Simulation summary

As2Hf6V (space group #189) by r²SCAN → width of hyperbolic range 0.00 eV, mean interband ε2 from 800 to 2500 nm 44
PtRhSr6 (space group #38) by r2SCAN+rVV10 → width of hyperbolic range 0.00 eV, mean interband ε2 from 800 to 2500 nm 28
Au3La2RhZn4 (space group #115) by r²SCAN → width of hyperbolic range 0.00 eV, mean interband ε2 from 800 to 2500 nm 48
CuGaLaRhSn (space group #129) by r²SCAN → width of hyperbolic range 0.00 eV, mean interband ε2 from 800 to 2500 nm 33